Simulation summary

- Pb5Se7 (C2/m): hybrid DFT (HSE06) DOS near E<sub>F</sub> (about ±0.4 eV) 0.313 states/eV per atom
- TaW2Mo (P4/mmm), Sc substituting for Ta, 1 in 8: DFT-PBEsol DOS near E<sub>F</sub> (about ±0.4 eV) 0.464 states/eV per atom
- TiNi<sub>3</sub>Pt (Cm, #8): r2SCAN+rVV10 DOS near E<sub>F</sub> (about ±0.4 eV) 1.189 states/eV per atom, energy of mixing ΔE<sub>mix</sub> (reference states: TiNi<sub>4</sub> and TiPt<sub>4</sub>, both in space group I4/m) -49.09 meV per atom
- TiTaRuCo<sub>3</sub> (R3m, #160): HSEsol DOS near E<sub>F</sub> (about ±0.4 eV) 0.844 states/eV per atom
- Au<sub>8</sub>Zn<sub>2</sub>Al (C2/m, #12): DFT-PBEsol DOS near E<sub>F</sub> (about ±0.4 eV) 0.269 states/eV per atom
- CoRh<sub>2</sub>S<sub>4</sub> (Fd-3m, #227): DFT-PBEsol DOS near E<sub>F</sub> (about ±0.4 eV) 0.572 states/eV per atom
- TaIr2 (Pnma): OFR2 DOS near E<sub>F</sub> (about ±0.4 eV) 0.551 states/eV per atom
- In4Sb3Se (I-42m), Ge substituting for Sb (site 2 of 2), 1 in 12: hybrid DFT (HSE06) DOS near E<sub>F</sub> (about ±0.4 eV) 0.232 states/eV per atom
- A15 Nb<sub>3</sub>Ir, silver dopant on an iridium site, on 1 of 8 sublattice sites: DFT (r2SCAN) DOS near E<sub>F</sub> (about ±0.4 eV) 0.759 states/eV per atom
- CoNi7 (Fm-3m): DFT (r2SCAN) DOS near E<sub>F</sub> (about ±0.4 eV) 1.034 states/eV per atom, degree of spin polarisation around E<sub>F</sub> -73.44 %, maximum site-projected spin moment 1.958 Bohr magnetons
- HfMn<sub>4</sub>In (F-43m, #216), titanium dopant on a hafnium site, on 1 of 4 sublattice sites: DFT (r2SCAN) (remark: doubtful) DOS near E<sub>F</sub> (about ±0.4 eV) 0.601 states/eV per atom, degree of spin polarisation around E<sub>F</sub> -5.42 %, total spin magnetic moment of the cell 51.9 Bohr magnetons, maximum site-projected spin moment 3.668 Bohr magnetons
- NbFeIrNi (P2/m, #10): DFT-PBEsol DOS near E<sub>F</sub> (about ±0.4 eV) 0.662 states/eV per atom, degree of spin polarisation around E<sub>F</sub> -34.87 %, highest zone-center phonon frequency of the computed cell 262.4 cm⁻¹, maximum site-projected spin moment 1.742 Bohr magnetons
- TiNbAlC (P-3m1, #164), P-3m1 ordering, 0% unlike pairs: WC DOS near E<sub>F</sub> (about ±0.4 eV) 0.353 states/eV per atom
- Co<sub>2</sub>PtTe<sub>4</sub> (Fd-3m, #227), neutral vacancy on the platinum sublattice, simulation box of 28 atoms: r2SCAN+rVV10 DOS near E<sub>F</sub> (about ±0.4 eV) 0.413 states/eV per atom
- Ti<sub>4</sub>VCrN<sub>6</sub> (C2/m, #12), neutral vacancy on the nitrogen sublattice (next to 1 Cr, 3 Ti and 2 V), simulation box of 24 atoms: DFT (LDA) DOS near E<sub>F</sub> (about ±0.4 eV) 0.557 states/eV per atom, degree of spin polarisation around E<sub>F</sub> 6.88 %, total spin magnetic moment of the cell 2.857 Bohr magnetons, maximum site-projected spin moment 2.020 Bohr magnetons
- Ni8Sb (I4/mmm): DFT-PBEsol DOS near E<sub>F</sub> (about ±0.4 eV) 1.512 states/eV per atom, degree of spin polarisation around E<sub>F</sub> -21.61 %, maximum site-projected spin moment 0.263 Bohr magnetons
- ScNbB<sub>3</sub> (Cmcm, #63), neutral vacancy on the niobium sublattice, simulation box of 50 atoms: HISS DOS near E<sub>F</sub> (about ±0.4 eV) 0.222 states/eV per atom
- ScRhAu<sub>2</sub> (P4/mmm, #123), tungsten dopant on a scandium site, on 1 of 8 sublattice sites: DFT-PBEsol DOS near E<sub>F</sub> (about ±0.4 eV) 0.453 states/eV per atom
- NiCo<sub>2</sub>O<sub>4</sub> (I4<sub>1</sub>/amd, #141), aluminum dopant on a nickel site, on 1 of 4 sublattice sites: BEEF-vdW DOS near E<sub>F</sub> (about ±0.4 eV) 0.428 states/eV per atom, degree of spin polarisation around E<sub>F</sub> -75.69 %, total spin magnetic moment of the cell 5.002 Bohr magnetons, maximum site-projected spin moment 1.305 Bohr magnetons
- Cs<sub>2</sub>CuAgCrTe<sub>4</sub> (Cm, #8): DFT-PBEsol DOS near E<sub>F</sub> (about ±0.4 eV) 0.402 states/eV per atom, degree of spin polarisation around E<sub>F</sub> 21.82 %, maximum site-projected spin moment 3.062 Bohr magnetons, energy of mixing ΔE<sub>mix</sub> (reference states: Cs<sub>2</sub>Cu<sub>2</sub>CrTe<sub>4</sub> and Cs<sub>2</sub>Ag<sub>2</sub>CrTe<sub>4</sub>, both in space group C2/m) 10.43 meV per atom
- Au<sub>5</sub>Ag<sub>2</sub>Cu (C2/m, #12): DFT (r2SCAN) DOS near E<sub>F</sub> (about ±0.4 eV) 0.275 states/eV per atom
- Co<sub>6</sub>In<sub>2</sub>CN (Fm-3m, #225): DFT (r2SCAN) DOS near E<sub>F</sub> (about ±0.4 eV) 0.431 states/eV per atom, degree of spin polarisation around E<sub>F</sub> -32.37 %, highest zone-center phonon frequency of the computed cell 628.5 cm⁻¹, maximum site-projected spin moment 1.194 Bohr magnetons
- Sc<sub>2</sub>PtPd (Fm-3m, #225): TM DOS near E<sub>F</sub> (about ±0.4 eV) 0.660 states/eV per atom
- Zr<sub>3</sub>TiVGe<sub>3</sub> (P-31m, #162), arsenic dopant on a germanium site, on 1 of 12 sublattice sites: hybrid DFT (HSE06) DOS near E<sub>F</sub> (about ±0.4 eV) 0.377 states/eV per atom
- Ag<sub>2</sub>SbTe<sub>2</sub>Se (Cmc2<sub>1</sub>, #36): hybrid DFT (HSE06) DOS near E<sub>F</sub> (about ±0.4 eV) 0.541 states/eV per atom
- Mg<sub>4</sub>NiAu<sub>2</sub> (R-3m, #166), neutral gold-on-nickel antisite, simulation box of 28 atoms: DFT (LDA) DOS near E<sub>F</sub> (about ±0.4 eV) 0.341 states/eV per atom
- YTi<sub>2</sub>Fe<sub>9</sub> (R-3m, #166), neutral vacancy on the iron sublattice (12-fold site), simulation box of 36 atoms: DFT (r2SCAN) (remark: doubtful) DOS near E<sub>F</sub> (about ±0.4 eV) 0.585 states/eV per atom, degree of spin polarisation around E<sub>F</sub> -34.44 %, total spin magnetic moment of the cell 52.03 Bohr magnetons, maximum site-projected spin moment 2.724 Bohr magnetons
- Ag<sub>2</sub>AuCu<sub>2</sub> (Cm, #8): DFT-PBEsol DOS near E<sub>F</sub> (about ±0.4 eV) 0.281 states/eV per atom, highest zone-center phonon frequency of the computed cell 190.0 cm⁻¹, energy of mixing ΔE<sub>mix</sub> (reference states: Au<sub>3</sub>Cu<sub>2</sub> and Ag<sub>3</sub>Cu<sub>2</sub>, both in space group C2/m) -20.64 meV per atom
- ZrGe<sub>2</sub> (P2<sub>1</sub>/m, #11): hybrid DFT (HSE06) DOS near E<sub>F</sub> (about ±0.4 eV) 0.246 states/eV per atom
- Nb8Cu2AlIn (P422): r2SCAN-L DOS near E<sub>F</sub> (about ±0.4 eV) 0.894 states/eV per atom, energy of mixing ΔE<sub>mix</sub> (reference states: Nb<sub>4</sub>CuIn and Nb<sub>4</sub>CuAl, both in space group I422) -11.23 meV per atom
- Sr<sub>3</sub>Au<sub>4</sub>Cu<sub>2</sub> (C2/m, #12), silver dopant on a copper site, on 1 of 6 sublattice sites: DFT (r2SCAN) DOS near E<sub>F</sub> (about ±0.4 eV) 0.368 states/eV per atom
- Pd3ZnIn2 (P4/mmm), Pt substituting for Pd (next to 4 In, 6 Pd and 4 Zn), 1 in 12: hybrid DFT (HSE06) DOS near E<sub>F</sub> (about ±0.4 eV) 0.299 states/eV per atom